Simulation summary

- GaO in Imm2: r2SCAN meta-GGA highest polar longitudinal frequency 722 cm-1
- SiS2(100) [Ibam] deposited on Bi2Te2S(0001) [R-3m]: r²SCAN+rVV10 with HSE06 band edges valence offset (film less substrate) -1.62 eV, conduction offset (film less substrate) 2.02 eV
- Ni5PtSe8 in F-43m: r2SCAN meta-GGA magnetisation 0.034 T, spin polarisation at Fermi level 28 %
- ordered W0.75Mo0.25Se0.5Te1.5 in P3m1, -1.2% strain applied along the [1-100] axis: r²SCAN+rVV10 (remark: without LO-TO splitting) highest zone-center phonon frequency 296 cm⁻¹
- FeIBr in P-1: r²SCAN+U+rVV10 electron density of states mass 17 m_e, effective density of conduction states at 300 K 1.7e+21 per cm³, distance to the next conduction band of its spin 0.00 eV, hole mass 1.3 m_e, hole density of states mass 3.6 m_e, effective density of valence states at 300 K 1.7e+20 per cm³
- MgO in Fm-3m, Ti on Mg's site next to a vacancy of Mg: HSE06 hybrid DFT binding energy (positive if they attract) (Ti_Mg(+2) + v_Mg(0) → Ti_Mg–v_Mg(+2)) 0.64 eV, binding energy (positive if they attract) (Ti_Mg(+2) + v_Mg(-1) → Ti_Mg–v_Mg(+1)) 1.33 eV, binding energy (positive if they attract) (Ti_Mg(+2) + v_Mg(-2) → Ti_Mg–v_Mg(0)) 1.96 eV, binding energy (positive if they attract) (Ti_Mg(+1) + v_Mg(-2) → Ti_Mg–v_Mg(-1)) 1.06 eV, binding energy (positive if they attract) (Ti_Mg(0) + v_Mg(-2) → Ti_Mg–v_Mg(-2)) 0.17 eV
- Mn4V3Ti in Pmmm: r2SCAN meta-GGA (remark: metallic, and in good metals electrons carry most of the heat) bulk over shear modulus 0.88, longitudinal sound speed 5.03 km/s, transverse sound speed 3.38 km/s, mean sound speed 3.69 km/s, Debye temperature 464 K, minimum lattice thermal conductivity 1.2 W/(m K)
- PdRhLaSb2 in P4/nmm: r2SCAN meta-GGA unscreened plasma energy of free electrons 4.30 eV, least unscreened plasma energy over polarisations 3.11 eV, lowest plasmon 14.73 eV, sunlight absorbed by an opaque piece 48 %, daylight through a 10 nm film 36 %, width of hyperbolic range 0.00 eV
- CuY2Ge2 in C2/m: r2SCAN meta-GGA volume 20 Å³ per atom
- Ti2VMoN2 in Imm2, -1% uniaxial strain along [001]: HISS+SOC calculated band gap 0.0 eV
- Fe3Rh4In in P4/mmm: r2SCAN meta-GGA shear modulus 70.1 GPa, Young's modulus 188 GPa, Poisson ratio 0.34, density 10.1 g/cm³, hydrostatic bulk modulus 199 GPa, universal anisotropy index 1.2
- ZnSiAs2(110) [I-42d] deposited on InGaP2(112) [P-4m2] [zincblende (110)], coincidence cell 3: HSE06 hybrid DFT (remark: not checked against measurements) valence offset (film less substrate) 0.24 eV, conduction offset (film less substrate) 0.14 eV